Simulation summary

LaSi3 (P6_3/mmc) was studied in r²SCAN, where its mean atoms-in-molecules (AIM) charge on La equals 1.47 e and its mean atoms-in-molecules (AIM) charge on Si equals -0.49 e.

Within r²SCAN, V2ReSi (Ama2) is found to have a mean atoms-in-molecules (AIM) charge on V of 0.83 e, a mean atoms-in-molecules (AIM) charge on Re of -0.96 e and a mean atoms-in-molecules (AIM) charge on Si of -0.71 e.